Calculated properties

Formula, Space group, Method, Result
LaPt6Ga4, P-6m2, r²SCAN, unit-cell volume (Z = 1) 184.2 Å³
CdSeO4·H2O, "P2_1/c, No. 14", r²SCAN, unit-cell volume 417.6 Å³; number of formula units Z 4